Simulation summary

DFT (LDA) gives Ti2NbCo6Ga3 (Immm, No. 71) (remark: doubtful: it includes the strain energy of another functional's geometry) a mixing enthalpy with respect to Fm-3m TiCo2Ga and Fm-3m NbCo2Ga of 4.631 meV atom⁻¹.